DFT results

PtZrMg2 (space group Cmcm) by DFT (r2SCAN) -> density of electronic states at ε_F 0.56 per eV per atom
HgCu2GeSe2Te2 (space group Amm2), +3.6% uniaxial strain along [100], other dimensions held by DFT (r2SCAN) -> computed E_gap 0.00 eV
AlV2C MAX phase (space group P6_3/mmc), Al 2p core level, reference: aluminium, in space group 225 by DFT (r2SCAN) -> core-level binding energy referenced to the Fermi level 72.10 eV, shift in binding energy -0.60 eV, initial-state component of the XPS chemical shift -0.87 eV, BE shift due to core-hole screening 0.27 eV
MgCsH3 (space group R-3m), substitutional barium impurity at the cesium site (BaCs), site 6c at 0 0 0.21, in equilibrium with the phases into which the crystal would decompose by r2SCAN with HSE06 band edges (remark: further charges may be stable) -> energy of defect formation with the Fermi level at the gap centre -0.42 eV
IrMgBa3O6 (space group R-3c) by DFT (r2SCAN) -> √⟨u²⟩ per Cartesian component for Ba at 0 K 0.035 Å, √⟨u²⟩ per Cartesian component for Mg at 0 K 0.053 Å, √⟨u²⟩ per Cartesian component for Ir at 0 K 0.027 Å, √⟨u²⟩ per Cartesian component for O at 0 K 0.059 Å
MgPd7Sb2As2 (space group I4/mmm) by DFT (r2SCAN) -> interband imaginary permittivity ε″ at 0.5 eV 67, interband imaginary permittivity ε″ at 0.75 eV 63, interband imaginary permittivity ε″ at 1 eV 44, interband imaginary permittivity ε″ at 1.25 eV 45, interband imaginary permittivity ε″ at 1.5 eV 30, interband imaginary permittivity ε″ at 2 eV 19
PaCeN2 (space group R-3m) by DFT (r2SCAN) -> shortest Pa–N bond length 2.41 Å, shortest Ce–N bond length 2.62 Å
OsHgLa2O8 (space group C2/m) by DFT (r2SCAN) -> hole effective mass along b 2.5 m0, hole effective mass m_h* at 10° to the [10−1] axis 2.8 m0, hole effective mass m_h* at 20° to the [101] axis 9.1 m0
Al12Y17 (space group I-43m) by DFT (r2SCAN) -> formation enthalpy -0.31 eV per atom
Pu2MnNa3Te6 (space group C2/m) by r2SCAN+rVV10 -> spontaneous magnetization 0.44 T, spin polarization ratio at the Fermi level 100 %
Mn6(P3O10)(P2O7)2 (space group P21/m) by r2SCAN+U -> average volume per atom 12.0 Å^3/atom
Tl2Pt2O7 (space group Fd-3m) by HSE06 + spin-orbit coupling -> intrinsic S at 900 K -570 uV/K
InTeBr (space group P2_1/c) by r2SCAN+rVV10 -> convex hull distance ΔE_hull 0.0 meV/atom, cohesive energy per atom 2.90 eV per atom, mass density 5.14 g/cm³, energy of formation including the spin-orbit interaction -0.683 eV per atom
V4Zn2O9 (space group P-1) by r2SCAN+U -> net spin moment 0.40 μB/atom
ZnAgPS4 (space group Pna2_1), substitutional fluorine impurity at the sulfur site (FS), site 4a at 0.17 0.95 0.85, in the growth that favours it most by r2SCAN with HSE06 band edges -> energy of defect formation with the Fermi level at the gap centre 1.45 eV
1L-Mg(OH)2/1L-MoS2 by r2SCAN+rVV10 with HSE06 band edges -> CBM of Mg(OH)2 relative to MoS2 3.16 eV
fergusonite LaNbO4 (space group C2/c), Mo substituting for La, 1 in 4 by MVS -> net spin magnetization integrated over the cell 3.001 Bohr magnetons, maximum spin magnetic moment on a single atom 2.508 Bohr magnetons
CuGa3As2Te2 (space group P-4m2) by r2SCANh -> computed E_gap 0.91 eV
P4/nmm SmSF(001) on R-3m Th3N4(0001) by r2SCAN+rVV10 with HSE06 band edges (remark: 4f levels left out) -> VBM of SmSF relative to Th3N4 -1.58 eV, CBM of SmSF relative to Th3N4 -1.78 eV
Fe3TiHf2 (space group P4/mmm) by DFT (r2SCAN) -> site-projected magnetic moment of Hf -0.08 Bohr magnetons, site-projected magnetic moment of Ti -0.50 Bohr magnetons
ordered CdS0.5Se0.5 (space group P6_3mc) by DFT-PBEsol -> lowest optical phonon frequency at Γ (imaginary shown as negative) 27.86 cm^-1, lattice thermal conductivity at 300 K, averaged over x, y and z 7.169 W/mK, lattice thermal conductivity perpendicular to the c axis at 300 K 7.252 W/mK, lattice thermal conductivity κ_L along c at 300 K 7.004 W/mK, average lattice thermal conductivity of the isotopically pure crystal at 300 K 7.383 W/mK
ZnRuCoNb(100) surface (space group F-43m), NbZn termination above CoRu and, on the other side, CoRu termination above NbZn by DFT (r2SCAN) -> averaged surface energy E_surf 2.76 J/m², isotropic part of the mean tensile surface stress 3.3 N/m
SnVTi2 (space group P4/mmm), on the lattice of Ti2TaSn by MS-B86bl -> DOS within ~0.2 eV of E_F 0.837 states/eV per atom, Fermi-surface average of v_F 2.916 10⁵ m/s
GaAgFr2F6 (space group Fm-3m), +1.5% biaxial strain in the (111) plane, other dimensions held by DFT-PBEsol -> lowest optical phonon frequency at Γ (imaginary shown as negative) 54.27 cm^-1
BeBaSbH (space group P3m1) by PET-OMAD-S (machine-learned potential) -> average volume per atom 20.5 Å^3/atom
Ti2Pd9Al (space group P4/mmm) by DFT (r2SCAN) -> mean Bader basin volume V_Bader of Ti 9.5 Å³, mean Bader basin volume V_Bader of Pd 16.6 Å³, mean Bader basin volume V_Bader of Al 7.8 Å³
InYO3 (space group P6_3cm) by r2SCAN, of the electrons alone, at long wavelengths -> refractive index anisotropy (Δn) 0.028, refractive index n 2.013
β-ZrNI by r2SCAN+rVV10 -> convex hull distance ΔE_hull 13 meV/atom, cohesive energy per atom 5.73 eV per atom, mass density 6.10 g/cm³, energy of formation including the spin-orbit interaction -1.645 eV per atom; vs experiment: ZrNI (FeOCl type, Pmmn): density 5.31 g/cm³ (X-ray density, X-ray powder diffraction)
LaCoNiAs2 (space group I-4m2), -3% uniaxial strain along [001] by hybrid DFT (HSE06) (remark: doubtful) -> lowest optical phonon frequency at Γ (imaginary shown as negative) 86.40 cm^-1
Ca2NiCoSi4O12 (space group C2) by r2SCAN+U -> pressure derivative of the band gap -7.9 meV/GPa, computed volume deformation potential of the band gap a_V 0.92 eV, computed rate of change of the minimum vertical gap with the natural logarithm of volume 0.92 eV, d ln M/d ln V 0.01, B 117 GPa
AlIn2Mg3 (space group Cmmm) by DFT (r2SCAN) -> C11 91.2 GPa, C12 28.8 GPa, C13 31.9 GPa, C22 89.3 GPa, C23 32.0 GPa, C33 94.4 GPa
Os3Sc2Pa (space group P-3m1) by DFT (r2SCAN) -> average partial charge on protactinium by Bader partitioning 1.40 e, average partial charge on scandium by Bader partitioning 1.58 e, average partial charge on osmium by Bader partitioning -1.52 e